* InGa3NSb3 [P3m1]: r²SCAN unit-cell volume 207.2 Å³, number of atoms in the cell 8, volume per atom 25.90 Å³
* CdHg2MgTe4 [No. 82]: GGA-PBEsol cell volume V (16 atoms) 545.8 Å³, volume per atom 34.11 Å³
* Th3P4 (thorium(IV) phosphide) [No. 166]: GGA-PBEsol unit-cell volume (hexagonal axes) 507.8 Å³, number of formula units Z 3
* GeSeH2 [No. 8]: optB88-vdW unit-cell volume (Z = 2) 175.1 Å³
* Y4GeBiSe2 [P2/m]: r2SCAN+rVV10 volume of the conventional unit cell 209.0 Å³, number of atoms in the cell 8, volume per atom 26.13 Å³
* CsRbLi2SiO4 [No. 2]: GGA-PBEsol unit-cell volume 264.9 Å³, number of formula units Z 2
* Ti2FeIn [P-1]: r²SCAN unit cell volume 132.0 Å³, number of formula units Z 2
* Pd2Te [No. 62]: r²SCAN cell volume 228.5 Å³, number of atoms in the cell 12
* theta-tantalum nitride [No. 187]: GGA-PBEsol conventional cell volume 21.30 Å³, number of atoms in the cell 2
* Pt15ZnSn4 [No. 123]: r²SCAN conventional cell volume (20 atoms) 319.8 Å³
* BiNb2AsS4 [No. 164]: PET-OMAD-S (machine-learned potential) cell volume V 159.6 Å³, number of atoms in the cell 8
* Ba2ZrNbO6 [R3]: r²SCAN conventional cell volume (hexagonal axes) 905.4 Å³, number of atoms in the cell 60, volume per atom 15.09 Å³
* Co2Pt5Ge3Si5 [No. 160]: PET-OMat-S (machine-learned potential) unit-cell volume (hexagonal axes) 741.8 Å³, number of atoms in the cell 45
* InGa4P4As [Cm]: HSE conventional cell volume (20 atoms) 437.3 Å³
* NbRuRhCu [Pmmm]: HSEsol unit cell volume 54.29 Å³, number of atoms in the cell 4, volume per atom 13.57 Å³
* Sr2HfNbO6 [P4/mmm]: MACE-MPA-0 (machine-learned potential) unit cell volume 139.3 Å³, number of formula units Z 1
* CdCl2-type CdBr2 [R-3m]: PET-MAD-S 1.6+D3(BJ) (machine-learned potential) unit cell volume (hexagonal axes) 258.6 Å³, number of atoms in the cell 9
* HfTaC2 [No. 123]: PET-OMAD-S (machine-learned potential) volume of the conventional unit cell (Z = 1) 46.00 Å³
* TeSe3O8 [No. 5]: MACE-MPA-0 (machine-learned potential) unit cell volume 379.8 Å³, number of formula units Z 2
* cubic perovskite barium stannate: r²SCAN volume of the conventional unit cell (5 atoms) 70.72 Å³
* ZrTaMo2 [No. 225]: optB88-vdW unit-cell volume (Z = 4) 282.1 Å³
* HfCu2 [No. 191]: r2SCAN+SOC unit cell volume (3 atoms) 44.37 Å³
* CdMgSSe [No. 115]: AM05 volume of the conventional unit cell 208.7 Å³, number of atoms in the cell 8
* U2Ti [P6/mmm]: r²SCAN cell volume (Z = 1) 54.39 Å³, volume per atom 18.13 Å³
* Pb3ZnSe2Te2 [No. 166]: GGA-PBEsol unit-cell volume (hexagonal axes) 670.7 Å³, number of formula units Z 3
* CaSiN2 [P212121]: r²SCAN unit-cell volume (16 atoms) 190.9 Å³
* HfScGe2Sb2 [No. 74]: PET-OMAD-S (machine-learned potential) cell volume V (24 atoms) 491.1 Å³, volume per atom 20.46 Å³
* AuPbAs [No. 198]: PET-OMAD-S (machine-learned potential) unit-cell volume (Z = 4) 279.6 Å³
* LaTaN2O [No. 57]: r²SCAN cell volume V (Z = 4) 263.8 Å³
* W3MoSe2Te6 [Pm]: rev-vdW-DF2 cell volume (12 atoms) 294.3 Å³, volume per atom 24.52 Å³
* MgSn2WO6 [No. 146]: HSE conventional cell volume (hexagonal axes, Z = 3) 534.0 Å³
* Zr2FeZn [No. 65]: SevenNet-0 (machine-learned potential) cell volume V 137.1 Å³, number of atoms in the cell 8, volume per atom 17.14 Å³